- BaAg2HfSe4 (I222): PET-MAD-S 1.6 (machine-learned potential) cell volume 450.7 Å³, number of atoms in the cell 16, volume per atom 28.17 Å³
- CuMg8Hg6MoTe16 (Cm): r2SCAN+rVV10 cell volume (Z = 2) 2120 Å³, volume per atom 33.13 Å³
- Pb2ZnReO6 (Fm-3m): PBE cell volume (40 atoms) 526.2 Å³, volume per atom 13.16 Å³
- LiCaP (Pnma): r²SCAN cell volume 228.1 Å³, number of formula units Z 4